compound, symmetry, case, theory, remark, result
Sc6TeO12, "R-3, rhombohedral", native tellurium interstitial, HSE06 hybrid DFT, -, (+6/+4) thermodynamic transition level above the valence band edge 2.05 eV; (+6/+4) thermodynamic transition level below the conduction band edge 3.35 eV; (+4/+2) thermodynamic transition level above the valence band edge 2.52 eV; (+4/+2) thermodynamic transition level below the conduction band edge 2.89 eV
In2Ba3O6, "I4/mmm, tetragonal", native indium interstitial, HSE06 hybrid DFT, further charges may be stable, (+3/+2) thermodynamic transition level above the valence band edge 2.00 eV; (+3/+2) thermodynamic transition level below the conduction band edge 0.09 eV; (+2/+1) thermodynamic transition level above the valence band edge 2.05 eV; (+2/+1) thermodynamic transition level below the conduction band edge 0.04 eV; (+1/0) thermodynamic transition level above the valence band edge 2.09 eV; (+1/0) thermodynamic transition level below the conduction band edge 0.01 eV